Q: What does r²SCAN give for VPtSi (space group Pnma)?
A: The unit cell volume is 172.8 Å³ and the number of formula units Z is 4.

Task: estimate the SevenNet-l3i5 (machine-learned potential) result for titanium dioxide (TiO2) (space group #154).
Answer: cell volume (Z = 3) 181.8 Å³

Q: What does r2SCAN+rVV10 give for cesium tetrafluoroantimonate(III) (CsSbF4) (space group #59)?
A: The cell volume is 301.9 Å³, the number of formula units Z is 2 and the volume per atom is 25.16 Å³.

Q: What does r2SCAN+rVV10 give for NaNb6Te6Se2 (space group #147)?
A: The cell volume (15 atoms) is 342.1 Å³.

Q: What does PBE give for WVO4 (space group #65)?
A: The cell volume (Z = 2) is 130.6 Å³.

Task: estimate the MACE-MPA-0 (machine-learned potential) result for TaWN2 (space group #25).
Answer: volume of the unit cell 41.27 Å³ and number of formula units Z 1

Task: estimate the r²SCAN result for CuZnS2 (space group #156).
Answer: cell volume (Z = 3) 220.4 Å³

Q: What does r²SCAN give for BaPr2In2O7 (space group #136)?
A: The cell volume (48 atoms) is 725.8 Å³.

Task: estimate the r²SCAN result for RbGaBrCl2 (space group #1).
Answer: unit cell volume 339.9 Å³ and number of atoms in the cell 10

Q: What does r²SCAN give for InAl3P2As2 (space group #160)?
A: The unit-cell volume (hexagonal axes) is 550.1 Å³ and the number of formula units Z is 3.

Task: estimate the r2SCAN+rVV10 result for Ba3ZnO4 (space group #62).
Answer: unit cell volume (32 atoms) 559.7 Å³

Task: estimate the optB86b-vdW result for potassium diiodoaurate (KAuI2) (space group #194).
Answer: unit cell volume (8 atoms) 415.4 Å³

Task: estimate the PET-OMAD-S (machine-learned potential) result for Ru4Hf3Si (space group #229).
Answer: cell volume V 246.3 Å³ and number of atoms in the cell 16

Task: estimate the LDA result for Nb2Ir2GaBi (space group #122).
Answer: unit-cell volume (24 atoms) 458.0 Å³

Task: estimate the r2SCANh result for PbCu2O2 (space group #15).
Answer: unit-cell volume (Z = 4) 301.2 Å³ and volume per atom 15.06 Å³

Q: What does GFN1-xTB (tight binding) give for ordered Sn0.375Si0.625 (space group #35)?
A: The unit cell volume (16 atoms) is 392.9 Å³.

Task: estimate the HSEsol result for MgBe2N2 (space group #164).
Answer: volume of the conventional unit cell 37.10 Å³ and number of atoms in the cell 5

Q: What does r²SCAN give for HgPu2F7 (space group Cmmm)?
A: The volume of the conventional unit cell (20 atoms) is 396.2 Å³.

Q: What does PBEsol give for TiCrRu5Ir (space group Amm2)?
A: The cell volume is 215.1 Å³, the number of atoms in the cell is 16 and the volume per atom is 13.44 Å³.

Q: What does PET-OMat-S (machine-learned potential) give for Al2PBi (space group R3m)?
A: The volume of the unit cell (hexagonal axes) is 319.2 Å³ and the number of formula units Z is 3.

Q: What does mBEEF give for Mo2CSi (space group #194)?
A: The volume of the unit cell (8 atoms) is 100.8 Å³ and the volume per atom is 12.60 Å³.

Q: What does r²SCAN give for Fr3LaF6 (space group #87)?
A: The volume of the unit cell (20 atoms) is 531.9 Å³.

Task: estimate the r²SCAN result for BaCdSi (space group #109).
Answer: conventional cell volume (12 atoms) 355.9 Å³

Task: estimate the PBE result for CrCo (space group #123).
Answer: unit cell volume 21.72 Å³, number of atoms in the cell 2 and volume per atom 10.86 Å³